First-principles data

Formula & Symmetry & Method & Result \\
\hline
BaZnGa3 & I-4m2 & DFT-r2SCAN & unit cell volume (10 atoms) 220.4 Å³; volume per atom 22.04 Å³ \\
BaSe (barium selenide) & R3m & DFT-HSE06 & unit cell volume (hexagonal axes, 12 atoms) 436.7 Å³ \\
TiLi2Al & Fm-3m & BLYP & unit cell volume (16 atoms) 245.9 Å³ \\
Sb8S3 & R-3m & r²SCAN+rVV10 & volume of the unit cell (hexagonal axes) 918.4 Å³; number of atoms in the cell 33 \\
Nb3Co4Ge4 & Immm & SevenNet-l3i5 (machine-learned potential) & unit cell volume (22 atoms) 310.3 Å³ \\
alpha-N2O4 & - & r²SCAN+rVV10 & cell volume (36 atoms) 437.4 Å³ \\
C18H14BrN3O2 & P-1 & r²SCAN+rVV10 & unit cell volume (76 atoms) 744.0 Å³ \\
Dy5Al3O12 (dysprosium aluminum oxide) & Ia-3d & DFT-r2SCAN & unit cell volume (Z = 8) 1992 Å³ \\
ZrTi4Nb3N8 (zirconium titanium niobium nitride) & R3m & DFT (LDA) & volume of the unit cell (hexagonal axes, Z = 3) 473.1 Å³; volume per atom 9.856 Å³ \\
Rb16K7InRh8Cl48 & P-3m1 & DFT-r2SCAN & unit cell volume 2645 Å³; number of formula units Z 1 \\
Au4SnSb (gold tin antimonide) & C2/m & PET-OMAD-S (machine-learned potential) & volume of the conventional unit cell 245.0 Å³; number of atoms in the cell 12 \\
ordered Cd0.4Zn0.6S0.2Se0.8 & C2 & PET-OMAD-S (machine-learned potential) & volume of the unit cell 476.5 Å³; number of atoms in the cell 20 \\
intermetallic Li4Mg & C2/m & rev-vdW-DF2 & cell volume 205.0 Å³; number of atoms in the cell 10 \\
La3SnO (lanthanum tin oxide) & Pm-3m & DFT-HSE06 & cell volume (5 atoms) 128.5 Å³ \\
TaNbCN & P3m1 & DFT-PBE & unit cell volume 54.71 Å³; number of atoms in the cell 4; volume per atom 13.68 Å³ \\
YNi2Si2 (yttrium nickel silicide) & I4/mmm & DFT (LDA) & volume of the conventional unit cell (Z = 2) 140.8 Å³ \\
C40 CrSi2 & - & DFT-HSE06 & cell volume 103.0 Å³; number of atoms in the cell 9; volume per atom 11.44 Å³ \\
intermetallic TiMo6Cr & Cmmm & SevenNet-0 (machine-learned potential) & volume of the conventional unit cell (Z = 2) 247.3 Å³ \\
hcp Ti & - & DFT-HSE06 & volume of the unit cell (2 atoms) 34.37 Å³; volume per atom 17.19 Å³ \\
intermetallic TaAu2 & P2_1/m & DFT-r2SCAN & cell volume (Z = 2) 104.1 Å³ \\
RbNaTlF3 (rubidium sodium thallium fluoride) & P2_1/m & DFT-r2SCAN & volume of the unit cell (12 atoms) 241.7 Å³; volume per atom 20.14 Å³ \\
intermetallic La2Pt6Zn & P-3m1 & PET-OMAD-S (machine-learned potential) & unit cell volume (Z = 1) 167.7 Å³ \\
CuGe2O5 & P2_1/m & DFT-r2SCAN & volume of the unit cell 774.4 Å³; number of formula units Z 10; volume per atom 9.680 Å³ \\
CaSrZrSnO6 & P4/mmm & rigid-ion Morse (force field) & unit cell volume (Z = 2) 274.8 Å³; volume per atom 13.74 Å³ \\